Calculated properties

ordered Sr<sub>0.5</sub>Ca<sub>3.5</sub>Mn<sub>3</sub>TiO<sub>11</sub> (space group P1) by HSE06 => calculated bandgap E<sub>g</sub> for a single spin orientation 2.80 eV
Ag<sub>7</sub>F<sub>12</sub>Zn (space group R-3) by HSE06 => calculated bandgap E<sub>g</sub> for a single spin orientation 3.50 eV
Sr4Nb3MoO12 (space group Im-3m) by HSE06 => calculated bandgap E<sub>g</sub> for a single spin orientation 2.09 eV
NiPS (space group P2<sub>1</sub>/c) by HSE06 => calculated bandgap E<sub>g</sub> for a single spin orientation 1.57 eV
O<sub>12</sub>Sr<sub>4</sub>Ti<sub>3</sub>Zn (space group Im-3m) by HSE06 => calculated bandgap E<sub>g</sub> for a single spin orientation 4.44 eV
Se<sub>3</sub>V<sub>2</sub> (space group P-1) by HSE06 => calculated bandgap E<sub>g</sub> for a single spin orientation 1.20 eV
Fe<sub>3</sub>MnO<sub>12</sub>Sr<sub>4</sub> (space group Im-3m) by HSE06 => calculated bandgap E<sub>g</sub> for a single spin orientation 2.04 eV
Mn4CrSe8 (space group R-3m) by HSE06 => calculated bandgap E<sub>g</sub> for a single spin orientation 1.78 eV